First-principles data

Compound	Space group	System	Method	Result
Tl$_{2}$Te$_{3}$ (dithallium tritelluride)	C2/c, No. 15	(2 0 $\bar{1}$) surface plane	r2SCAN+rVV10	γ$_{surf}$ 0.37 J/m^2
Nb$_{2}$Co$_{2}$Zn	P4/mbm, No. 127	-	r2SCAN	R(450 nm) 58 %; R(550 nm) 56 %; R(633 nm) 56 %; R(650 nm) 56 %
Hf$_{3}$Ru$_{2}$Ag	P4/mmm, No. 123	-	r2SCAN	average volume per atom 17.8 Å³ per atom
BaMg$_{5}$As$_{4}$	P$\bar{3}$m1, No. 164	missing Ba atom	r2SCAN with HSE06 band edges	(0/-) CTL above the VBM 0.01 eV; (0/-) CTL below the CBM 1.37 eV; (-/2-) CTL above the VBM 0.04 eV; (-/2-) CTL below the CBM 1.34 eV
MnCo$_{2}$As	P4/nmm, No. 129	-	r2SCAN	incompressibility 112 GPa
Gd(OH)S	P2$_{1}$/m, No. 11	-	r2SCAN	T$_{N}$ 2.8 K; magnetic transition temperature (MFA) 7.7 K; Curie-Weiss temperature θ$_{CW}$ -17 K
Mg3NF3	Pm-3m	(210) surface, ending in half a plane of MgF2 over Mg2NF, from the bulk band edges	HSE06	surface ionization energy 6.40 eV
Ag2P2O7	C2/m	-	r2SCAN	minimum optical phonon frequency ω$_{min}$ at the Γ point (imaginary modes negative) 58.93 cm-1